Computed values

a learned potential, quasi-harmonic to first order, at constant pressure, on a structure that the potential relaxed and DFT didn't gives Cu8 P1 in #139 a constant-pressure heat capacity at 300 K from a machine-learning potential of 221.4 J/(mol K).